Calculated properties

DFT (r2SCAN) gives LaScNi2 (Amm2) a La 5d PDOS at EF (states/eV/La atom) of 0.67, a La 4f PDOS at EF (states/eV/La atom) of 0.10, a Sc 3d PDOS at EF (states/eV/Sc atom) of 0.79 and a Ni 3d PDOS at EF (states/eV/Ni atom) of 0.27.
hybrid DFT (HSE06) predicts that Dy(Ba) in Dion–Jacobson layered perovskite CsBa2Ta3O10 (remark: 4f levels left out) has a transition level ε(+/0) measured from the VBM of 3.38 eV and a transition level ε(+/0) measured down from the CBM of 0.00 eV.
EAM (force field) gives Cu7Ag (P-6m2) an atomic volume of 13 Å3/atom.
r2SCAN with spin–orbit coupling gives VBO3 (P2_1/m) a μ_orb of V (spins ∥ b) of -0.038 Bohr magnetons.
optB88-vdW gives Y3B2 (R-3m) an atomic volume of 23 Å3/atom.
r2SCAN+rVV10 predicts that PdSi(101) on a Ta2Se(001) substrate has a work of interfacial separation of 0.781 J/m², a minimum distance across the interface d_min of 2.68 Å and a work function difference (PdSi minus Ta2Se) of 1.12 eV.
DFT (r2SCAN) gives HgCd5O6 (C2/m) a modulus of rigidity of 37.4 GPa, a Young's modulus of elasticity of 103 GPa, a Poisson's ratio of 0.38, a calculated density of 8.97 g/cm³, a bulk modulus (K) of 145 GPa and an A^U of 0.54.
DFT-PBEsol gives BeCu2PbTe4 (C2) an atomic volume of 27 Å3/atom.
r2SCAN with HSE06 band edges predicts that CuGa2 in contact with 3C-SiC(110) (remark: this method failed its lab check) has a Schottky barrier to the conduction band of 0.74 eV and a Schottky barrier to the valence band of 1.48 eV.
r2SCAN+U predicts that CaLaFeSnO6 (Pc) has a Fe–O nearest-neighbor distance of 2.02 Å, a Sn–O nearest-neighbor distance of 2.06 Å, a Ca–O nearest-neighbor distance of 2.36 Å and a La–O nearest-neighbor distance of 2.39 Å.
hybrid DFT (HSE06) predicts that Fr3H2Cl (P-3m1) has a calculated smallest valence-to-conduction band separation at the same k-point of 3.44 eV, a calculated Eg (with SOC) of 3.27 eV and a calculated spin-orbit-corrected direct band-gap energy of 3.40 eV.
r2SCAN+rVV10 with HSE06 band edges predicts that the Ta2N(0001)/Na2Se(111) interface (remark: this method failed a lab check: a barrier's change between two metals on one substrate) has a Schottky barrier to the conduction band of 0.375 eV and a Schottky barrier to the valence band of 2.57 eV.
HISS gives MnAlGe (Pmmn) (spins up-up-down-down) (remark: doubtful: it includes the strain energy of another functional's geometry) a relative total energy (ferromagnetic start = 0) of 12.93 meV per Mn atom.
r2SCAN with HSE06 band edges predicts that Al on Ge's site in ZnBeGe2N4 (I-4) (site 2d at 0 0.5 0.75, in equilibrium with the phases into which the crystal would decompose) (remark: further charges may be stable) has a formation energy in the 0 charge state with the Fermi level at the valence band maximum of 2.11 eV and a formation energy in the -1 charge state with the Fermi level at the valence band maximum of 2.54 eV.
DFT (r2SCAN) predicts that Zr6PtSe2 (P-62m) has a compression modulus of 131 GPa.
DFT (r2SCAN) gives Y3RuO7 (Amm2) (at 300 K) an a-axis lattice thermal conductivity of a single 100 nm grain of 2.5 W/m·K, a b-axis κph within one 100 nm crystallite of 1.7 W/m·K and an intragrain lattice thermal conductivity along c for a grain size of 100 nm of 1.6 W/m·K.
HSE06 with spin–orbit coupling predicts that hole carriers in RuPSe (P2_1/c) has a 300 K Seebeck coefficient when doped to 1e+18 carriers per cubic centimeter of 469 μV/K, a 300 K Seebeck coefficient when doped to 1e+19 carriers per cubic centimeter of 274 μV/K, a 300 K Seebeck coefficient when doped to 1e+20 carriers per cubic centimeter of 108 μV/K and a 300 K Seebeck coefficient when doped to 1e+21 carriers per cubic centimeter of 33 μV/K.
r2SCAN with spin–orbit coupling gives AgZn2InS4 (I-42m) an intrinsic a-axis thermopower at 900 K of -567 μV/K and an undoped c-axis Seebeck coefficient at 900 K of -605 μV/K.
r2SCAN+rVV10 predicts that TlLaSiSe4 (P2_1/m) has an atomic volume of 28 Å3/atom.
DFT (r2SCAN) gives Mg2NiIr3Sn4 (P-4m2) a perceptual lightness L* of 81, a colour parameter a* of -1, a CIE 1976 b* coordinate of 8 and a metric chroma C*ab of 8.
DFT-PBEsol predicts that AgPdSn (Amm2) has an electronic density of states near the Fermi level (within about 0.4 eV) of 0.302 states/eV per atom, a highest Γ-point phonon frequency of the simulation cell of 198.6 cm^-1, a polarization-averaged intraband plasma energy of 6.280 eV and a direction-averaged ρλ of 12.87 10⁻¹⁶ Ω m².
DFT (r2SCAN) predicts that ordered BaIn1.5Ga2Al0.5 (P-4m2) has a Ba 5d PDOS at EF (states/eV/Ba atom) of 0.19, an In 5s PDOS at EF (states/eV/In atom) of 0.034, an In 5p PDOS at EF (states/eV/In atom) of 0.19, a Ga 4s PDOS at EF (states/eV/Ga atom) of 0.039, a Ga 4p PDOS at EF (states/eV/Ga atom) of 0.24 and an Al 3p PDOS at EF (states/eV/Al atom) of 0.20.
DFT (LDA) predicts that a 2D form of Po2Bi2S (R-3m) (1 layer) has a cleaving energy of 0.4 J/m².
r2SCAN's bands fitted to HSE06's (with spin-orbit coupling) predicts that CuZnAuSiTe4 (I-4) (temperature: 600, bands: hse06, carriers: holes, doping: 19) has an electronic band gap used (HSE06 hybrid functional, spin-orbit effects included) of 1.00 eV.